Q: What does HSE06 give for triclinic rubidium copper zirconium chloride (RbCu2ZrCl8) (#2)?
A: The maximum absolute site-projected moment within Cu spheres is 0.35 μ_B.

Q: What does r²SCAN give for YbPdAl2 (Cmcm) (remark: metallic, and in good metals electrons carry most of the heat)?
A: The bulk/shear modulus ratio is 2.03, the v_l is 4.19 km/s, the shear-wave speed c_s is 2.28 km/s, the average speed of sound is 2.55 km/s, the Debye temperature θ_D is 284 K and the amorphous limit of the lattice thermal conductivity is 0.68 W/m·K.

Task: estimate the r²SCAN+rVV10 with HSE06 band edges result for an As-on-Zn antisite (AsZn) in hexagonal Rb2Zn2AsP (#187) (Wyckoff 1c, x = 1/3, y = 2/3, z = 0) (remark: further charges may be stable).
Answer: E(+/0) - E_VBM 0.42 eV, E_CBM - E(+/0) 0.76 eV, E(0/−) - E_VBM 0.90 eV and E_CBM - E(0/−) 0.28 eV

Q: What does r²SCAN+rVV10 with HSE06 band edges give for Sr4As2O(001) [I4/mmm] on top of Si(100) [Fd-3m]?
A: The valence band offset E_v(Sr4As2O) − E_v(Si) is -0.30 eV and the conduction band offset E_c(Sr4As2O) − E_c(Si) is 0.33 eV.